| Crystal | Symmetry | Method | Result |
|---|---|---|---|
| Hf2Ni3Zn2 | R-3m | r²SCAN | principal EFG component Vzz at the Hf site 25.3 ×10²¹ V/m²; ηQ(Hf) 0.00; Hf NQCC (absolute value) 2065 MHz; highest nuclear quadrupole resonance frequency of hafnium 442 MHz; principal EFG component Vzz at the Zn site -4.35 ×10²¹ V/m²; ηQ(Zn) 0.00 |
| NaYZnCl6 | P-31c | r2SCAN+rVV10 | principal EFG component Vzz at the Na site -0.042 ×10²¹ V/m²; ηQ(Na) 0.00; Na NQCC (absolute value) 0.105 MHz; highest nuclear quadrupole resonance frequency of sodium 0.052 MHz; principal EFG component Vzz at the Y site 2.19 ×10²¹ V/m²; ηQ(Y) 0.00 |
| La2MgBi | P4/mmm | r2SCAN+rVV10 | principal EFG component Vzz at the La site 8.93 ×10²¹ V/m²; ηQ(La) 0.05; La NQCC (absolute value) 44.5 MHz; highest nuclear quadrupole resonance frequency of lanthanum 9.53 MHz; principal EFG component Vzz at the Mg site 1.60 ×10²¹ V/m²; ηQ(Mg) 0.01 |
| Rb2TiAt6 | Fm-3m | r2SCAN+rVV10 | principal EFG component Vzz at the Rb site 0.00 ×10²¹ V/m²; principal EFG component Vzz at the Ti site 0.00 ×10²¹ V/m²; principal EFG component Vzz at the At site 64.4 ×10²¹ V/m²; ηQ(At) 0.00 |